SevenNet-l3i5 (machine-learned potential) predicts that BSc3Al3Sb7 (#160) has a heat of formation of -0.10 eV/atom.
DFT-r2SCAN gives IrSi3As3 (P1) a heat of formation of -0.23 eV/atom.